Calculations on niobium nitride (Nb3N2) (R-3c) with rSCAN yield a volume of the conventional unit cell (hexagonal axes, 30 atoms) of 371.4 Å³ and a volume per atom of 12.38 Å³. Calculations on AsGa2Al3N6 (Cm) with DFT (PBEsol) (remark: doubtful: the cell's symmetry or starting geometry may have kept it from a lower structure) yield a volume of the conventional unit cell of 275.6 Å³, a number of formula units Z of 2 and a volume per atom of 11.48 Å³. With r2SCAN+SOC, we obtain for Tl2HSCl (P4mm) a volume of the conventional unit cell (Z = 1) of 124.8 Å³. Calculations on intermetallic Co2Pd2Ni (R3m) with PET-OMat-S (machine-learned potential) yield a volume of the conventional unit cell (hexagonal axes) of 192.2 Å³ and a number of atoms in the cell of 15. Calculations on In4PSb3 (R3m) with PET-OMat-S (machine-learned potential) yield a volume of the conventional unit cell (hexagonal axes, 24 atoms) of 814.6 Å³. With r2SCAN meta-GGA, we obtain for cobalt selenide (Co7Se8) (P3121) a volume of the conventional unit cell of 719.5 Å³ and a number of formula units Z of 3. With MS-B86bl, we obtain for intermetallic Re5Ga (Cmmm) a volume of the conventional unit cell of 174.2 Å³, a number of formula units Z of 2 and a volume per atom of 14.51 Å³. With DFT (PBEsol), we obtain for Cd3PBi (Cmme) a volume of the conventional unit cell of 516.2 Å³ and a number of formula units Z of 4. With DFT (PBE), we obtain for InGa3As2Sb2 (P3m1) a volume of the conventional unit cell of 227.0 Å³ and a number of formula units Z of 1. Calculations on Cs2RbTaOF5 (I4mm) with PET-OMat-S (machine-learned potential) yield a volume of the conventional unit cell of 439.2 Å³ and a number of atoms in the cell of 20. With SevenNet-l3i5 (machine-learned potential), we obtain for potassium lanthanum ruthenium selenide (KLaRu2Se6) (P4/mmm) a volume of the conventional unit cell of 242.0 Å³, a number of formula units Z of 1 and a volume per atom of 24.20 Å³. With MACE-MPA-0+D3(BJ) (machine-learned potential), we obtain for K2CuAuCl2Br4 (I4/mmm) a volume of the conventional unit cell of 580.8 Å³ and a number of formula units Z of 2.